monoclinic Mg3MnO2(BO3)2 (No. 12), evaluated at temperature T = 600 K by r2SCAN+U => lattice thermal conductivity along the a axis within a single 100 nm grain 4.2 W/(m K), lattice thermal conductivity κL of an individual 100 nm crystallite along the b axis 12 W/(m K), c-axis lattice thermal conductivity of a single 100 nm grain 7.8 W/(m K)
cubic MgRh2Ga (No. 225) by r²SCAN => bulk modulus B0 175 GPa
tetragonal BaSrLa2 (No. 99) by r²SCAN => intraband plasma frequency 1.78 eV, square root of the mean-square Fermi velocity 2.46 ×10⁵ m/s, product of resistivity and mean free path 41.1 ×10⁻¹⁶ Ω m², ħω_p,min 1.39 eV, largest principal plasma frequency 1.94 eV, ρλ along the most favorable axis 35.0 ×10⁻¹⁶ Ω m²
ScOF (Pmmn) by G0W0+BSE => electron–hole binding energy of the lowest direct excitonic state 1.281 eV, optical gap (lowest bright exciton) 6.655 eV, refractive index at 589 nm including excitonic effects 1.858
C36 Laves phase HfFe2 by r²SCAN => Hf 5d PDOS per atom integrated over occupied states 3.2, band center ε_5d − EF of occupied Hf states -2.39 eV, Fe 3d PDOS per atom integrated over occupied states 6.7, band center ε_3d − EF of occupied Fe states -2.53 eV
monoclinic InAl2Sb3(010) surface (No. 9), d_slab = 20.0 Å by r2SCAN+D3(BJ) => surface electron affinity (EA) 3.95 eV
hexagonal Sc4SnN2S (No. 187) by r²SCAN => N 2p PDOS per atom integrated over occupied states 4.2, band center ε_2p − EF of occupied N states -4.26 eV, S 3p PDOS per atom integrated over occupied states 4.8, band center ε_3p − EF of occupied S states -4.76 eV
trigonal Mg2ZnP2 (No. 156) by r2SCANh (remark: without LO-TO splitting) => maximum zone-center phonon frequency (no LO-TO splitting) 364 cm-1
cubic Ba3WO6 (No. 225) by r²SCAN => electron effective mass for density of states calculations 1.7 m_e, CB effective density of states at 300 K 5.6e+19 cm^-3, energy distance from the lowest conduction band to the next 1.12 eV, effective mass of holes 3.5 m_e, mh* (DOS) 13 m_e, Nv at 300 K 1.2e+21 cm^-3
monoclinic Li4CoSiO6 (No. 5) by r2SCAN + SOC => μ_orb of Co (spins ∥ [4 0 −3]) -0.001 μ_B, μ_orb of Co (spins ∥ b) 0.046 μ_B
tetragonal YCuOTe(101) surface (No. 129) by r²SCAN => surface energy 0.70 J m⁻²
Tl4SrBr6 (R-3c) by r2SCAN+rVV10 => volume per atom 34.6 Å³/atom
monoclinic AgBTe2 (No. 12) by HSE06 => softest optical mode frequency at q = 0 (negative if unstable) 45.37 cm-1
rhombohedral MgPb4SSe4 (No. 160) by r²SCAN => volume per atom 34.9 Å³/atom
hexagonal TaV3Se8 (No. 187) by r2SCAN+rVV10 => unsigned on-site spin magnetic moment (Ta, w/ SOC) 0.30 μ_B, unsigned on-site spin magnetic moment (V, w/ SOC) 1.08 μ_B, spin contribution to the total magnetic moment with SOC 1.64 μB per formula unit
SrGeSO6 (P312) by HSE06+BSE => electron–hole binding energy of the lowest direct excitonic state 1.269 eV, refractive index at 589 nm including excitonic effects 1.820
tetragonal Co (No. 139) by optB88-vdW => electronic DOS in a window of about ±0.2 eV centered on the Fermi energy 1.323 states/eV per atom, mean Fermi speed 3.432 10⁵ m/s, spin polarization near the Fermi level -78.57 %, maximum local spin moment 1.709 μ_B; vs observed: Co (phase not stated): ordered moment 1.71 μB (for Co, net of 3d and 4s parts, neutron diffraction)
tetragonal LaCoP (No. 109) by r²SCAN => D(EF) 0.23 per eV per atom
trigonal SrBi2O6 (No. 162), vacancy on the O sublattice by r2SCAN with HSE06 band edges => number of unpaired spins in charge state +2 0.00, number of unpaired spins in charge state +1 1, number of unpaired spins in charge state 0 0.00
orthorhombic Ta7Mo (No. 65), (010)-plane biaxial strain: -0.8% by PET-OMat-S (machine-learned potential) (remark: without LO-TO splitting) => maximum zone-center phonon frequency (no LO-TO splitting) 189 cm-1
monoclinic Ba4Pd (No. 10) by r2SCAN+rVV10 => stiffness coefficient c11 21.9 GPa, stiffness coefficient c12 6.9 GPa, stiffness coefficient c13 2.2 GPa, stiffness coefficient c22 24.4 GPa, stiffness coefficient c23 9.0 GPa, stiffness coefficient c33 20.0 GPa
monoclinic Sc4SnBiTe2 (No. 10) by r²SCAN => electronic DOS in a window of about ±0.2 eV centered on the Fermi energy 0.337 states/eV per atom
V3Mo2Ru (P4/mmm) by r²SCAN => ħω_p (intraband, unscreened) 6.13 eV, smallest principal value of unscreened ħω_p 5.59 eV, energy of the lowest-lying plasmon 11.09 eV, absorptance averaged over the solar spectrum in the opaque limit 34 %, fraction of daylight transmitted by a 10-nm-thick film 13 %, hyperbolic bandwidth 0.00 eV
ZrTa5C5 (C2/m) by r²SCAN => stiffness coefficient c44 151 GPa, stiffness coefficient c55 194 GPa, stiffness coefficient c66 149 GPa, stiffness coefficient c15 -29.6 GPa, stiffness coefficient c25 -0.8 GPa, stiffness coefficient c35 33.6 GPa